Calculated properties

Q: What does DFT (PBEsol) give for InAu5Ca4 (P4/mmm) (remark: without LO-TO splitting)?
A: The maximum zone-center phonon frequency (no LO-TO splitting) is 205 cm-1.

Q: What does r2SCAN+rVV10 give for Ga2Sr3Sb4 (C2/c) (remark: without LO-TO splitting)?
A: The maximum zone-center phonon frequency (no LO-TO splitting) is 202 cm-1.

Q: What does vdW-DF-cx give for MoSi2-type PdTi2 (remark: without LO-TO splitting)?
A: The maximum zone-center phonon frequency (no LO-TO splitting) is 314 cm-1.

Task: estimate the r2SCAN+rVV10 result for MgHgZn2Se4 (I-42m) (remark: without LO-TO splitting).
Answer: maximum zone-center phonon frequency (no LO-TO splitting) 314 cm-1

Q: What does DFT (PBEsol) give for Pd2CoFe3 (P4/mmm) (on the lattice of Fe3CoNi2) (remark: without LO-TO splitting)?
A: The maximum zone-center phonon frequency (no LO-TO splitting) is 331 cm-1.

Q: What does r2SCAN meta-GGA give for Zn3B2O6 (P-1) (remark: without LO-TO splitting)?
A: The maximum zone-center phonon frequency (no LO-TO splitting) is 1367 cm-1.

Q: What does MACE-MPA-0 (machine-learned potential) give for NbBa2O4 (I4/mmm) (remark: without LO-TO splitting)?
A: The maximum zone-center phonon frequency (no LO-TO splitting) is 472 cm-1.

Q: What does DFT (PBEsol) give for Be2Na2PAs (P-6m2) (remark: without LO-TO splitting)?
A: The maximum zone-center phonon frequency (no LO-TO splitting) is 627 cm-1.